Computed values

tetragonal TaNb₄W₄ (I4/mmm, tetragonal); r2SCAN; Nb NQCC (absolute value): 8.60 MHz; max. NQR freq. (Nb): 1.43 MHz; principal EFG component Vzz at the W site: 6.61 ×10²¹ V/m²; tungsten electric field gradient (EFG) asymmetry parameter: 0.70
LaY2AlN (P4/mmm); r2SCAN; N NQCC (absolute value): 0.694 MHz; max. NQR freq. (N): 0.520 MHz
hexagonal LaZrZn₄ (P6/mmm, hexagonal); r2SCAN; Zr NQCC (absolute value): 7.61 MHz; max. NQR freq. (Zr): 2.28 MHz; principal EFG component Vzz at the Zn site: 4.92 ×10²¹ V/m²; zinc electric field gradient (EFG) asymmetry parameter: 0.00; Zn NQCC (absolute value): 14.5 MHz; max. NQR freq. (Zn): 4.36 MHz
triclinic C₁₆H₁₃NO (P1̄, triclinic); r²SCAN+rVV10; N NQCC (absolute value): 3.09 MHz; max. NQR freq. (N): 2.56 MHz
tetragonal HfMn₂Al₅ (I4/mmm, tetragonal); r2SCAN; Mn NQCC (absolute value): 25.0 MHz; max. NQR freq. (Mn): 7.51 MHz
orthorhombic BaSrPt₂Ga₄ (Amm2, orthorhombic); r2SCAN; Sr NQCC (absolute value): 54.8 MHz; max. NQR freq. (Sr): 8.42 MHz
orthorhombic BaCaSnSb₂ (Cmc2₁, orthorhombic); r²SCAN+rVV10; Ca NQCC (absolute value): 1.45 MHz; max. NQR freq. (Ca): 0.297 MHz; principal EFG component Vzz at the Sn site: -7.40 ×10²¹ V/m²; tin electric field gradient (EFG) asymmetry parameter: 0.20
orthorhombic PrPd₂Ga (Pnma, orthorhombic); r2SCAN; Ga NQCC (absolute value): 23.0 MHz; max. NQR freq. (Ga): 11.5 MHz